{"compound": "BaCuSeTe2Y", "space_group": "No. 63", "method": "r2SCAN+rVV10", "mean atoms-in-molecules (AIM) charge on Ba [e]": 1.41, "mean atoms-in-molecules (AIM) charge on Y [e]": 1.88, "mean atoms-in-molecules (AIM) charge on Cu [e]": 0.23, "mean atoms-in-molecules (AIM) charge on Te [e]": -1.16, "mean atoms-in-molecules (AIM) charge on Se [e]": -1.22}
{"compound": "Ba2BiErO6", "space_group": "No. 12", "method": "r2SCAN", "mean atoms-in-molecules (AIM) charge on Ba [e]": 1.59, "mean atoms-in-molecules (AIM) charge on Er [e]": 2.18, "mean atoms-in-molecules (AIM) charge on Bi [e]": 2.61, "mean atoms-in-molecules (AIM) charge on O [e]": -1.33}
{"compound": "Fe7Ga2Sc3", "space_group": "No. 166", "method": "r2SCAN", "mean atoms-in-molecules (AIM) charge on Sc [e]": 1.50, "mean atoms-in-molecules (AIM) charge on Fe [e]": -0.50, "mean atoms-in-molecules (AIM) charge on Ga [e]": -0.48}
{"compound": "Sc4HfNi5", "space_group": "P4/mmm", "method": "r2SCAN", "mean atoms-in-molecules (AIM) charge on Sc [e]": 1.49, "mean atoms-in-molecules (AIM) charge on Hf [e]": 1.45, "mean atoms-in-molecules (AIM) charge on Ni [e]": -1.48}
{"compound": "CoNi5Pt2", "space_group": "No. 139", "method": "r2SCAN", "mean atoms-in-molecules (AIM) charge on Co [e]": 0.25, "mean atoms-in-molecules (AIM) charge on Ni [e]": 0.12, "mean atoms-in-molecules (AIM) charge on Pt [e]": -0.41}
{"compound": "Sr2CaPd3Bi4", "space_group": "P-4m2", "method": "r2SCAN+rVV10", "mean atoms-in-molecules (AIM) charge on Sr [e]": 1.43, "mean atoms-in-molecules (AIM) charge on Ca [e]": 1.34, "mean atoms-in-molecules (AIM) charge on Pd [e]": -0.75, "mean atoms-in-molecules (AIM) charge on Bi [e]": -0.49}
{"compound": "CsMo2O8Y", "space_group": "No. 13", "method": "r2SCAN", "mean atoms-in-molecules (AIM) charge on Cs [e]": 0.92, "mean atoms-in-molecules (AIM) charge on Y [e]": 2.33, "mean atoms-in-molecules (AIM) charge on Mo [e]": 2.74, "mean atoms-in-molecules (AIM) charge on O [e]": -1.09}
{"compound": "B2Co5GeZn2", "space_group": "No. 127", "method": "r2SCAN", "mean atoms-in-molecules (AIM) charge on Co [e]": -0.09, "mean atoms-in-molecules (AIM) charge on Zn [e]": 0.55, "mean atoms-in-molecules (AIM) charge on Ge [e]": -0.01, "mean atoms-in-molecules (AIM) charge on B [e]": -0.32}
{"compound": "CaLiSi2", "space_group": "No. 62", "method": "r2SCAN", "mean atoms-in-molecules (AIM) charge on Li [e]": 0.85, "mean atoms-in-molecules (AIM) charge on Ca [e]": 1.38, "mean atoms-in-molecules (AIM) charge on Si [e]": -1.12}
{"compound": "Ge2PdSc6", "space_group": "No. 189", "method": "r2SCAN", "mean atoms-in-molecules (AIM) charge on Sc [e]": 1.34, "mean atoms-in-molecules (AIM) charge on Pd [e]": -3.21, "mean atoms-in-molecules (AIM) charge on Ge [e]": -2.42}
{"compound": "BaLa2Zn6", "space_group": "No. 191", "method": "r2SCAN", "mean atoms-in-molecules (AIM) charge on Ba [e]": 1.11, "mean atoms-in-molecules (AIM) charge on La [e]": 1.37, "mean atoms-in-molecules (AIM) charge on Zn [e]": -0.64}
{"compound": "C22H26F6N6O8PtS2", "space_group": "P-1", "method": "r2SCAN+rVV10", "mean atoms-in-molecules (AIM) charge on F [e]": -0.68}
{"compound": "WCl4", "space_group": "P-1", "method": "r2SCAN+U+rVV10", "mean atoms-in-molecules (AIM) charge on W [e]": 2.11, "mean atoms-in-molecules (AIM) charge on Cl [e]": -0.53}
{"compound": "HoS4SiTl", "space_group": "No. 11", "method": "r2SCAN+rVV10", "mean atoms-in-molecules (AIM) charge on Tl [e]": 0.71, "mean atoms-in-molecules (AIM) charge on Ho [e]": 1.99, "mean atoms-in-molecules (AIM) charge on Si [e]": 2.71, "mean atoms-in-molecules (AIM) charge on S [e]": -1.35}
{"compound": "CoGa2InO6", "space_group": "No. 15", "method": "r2SCAN+U", "mean atoms-in-molecules (AIM) charge on Co [e]": 1.79, "mean atoms-in-molecules (AIM) charge on In [e]": 1.98, "mean atoms-in-molecules (AIM) charge on Ga [e]": 1.94, "mean atoms-in-molecules (AIM) charge on O [e]": -1.27}
{"compound": "CaFe2Cl8", "space_group": "C2/c", "method": "r2SCAN+U+rVV10", "mean atoms-in-molecules (AIM) charge on Ca [e]": 1.61, "mean atoms-in-molecules (AIM) charge on Fe [e]": 1.61, "mean atoms-in-molecules (AIM) charge on Cl [e]": -0.60}
{"compound": "Ni2SbSc5", "space_group": "No. 140", "method": "r2SCAN", "mean atoms-in-molecules (AIM) charge on Sc [e]": 1.30, "mean atoms-in-molecules (AIM) charge on Ni [e]": -2.14, "mean atoms-in-molecules (AIM) charge on Sb [e]": -2.22}
{"compound": "CdCl6CrK", "space_group": "No. 163", "method": "r2SCAN+U+rVV10", "mean atoms-in-molecules (AIM) charge on K [e]": 0.87, "mean atoms-in-molecules (AIM) charge on Cd [e]": 1.23, "mean atoms-in-molecules (AIM) charge on Cr [e]": 1.68, "mean atoms-in-molecules (AIM) charge on Cl [e]": -0.63}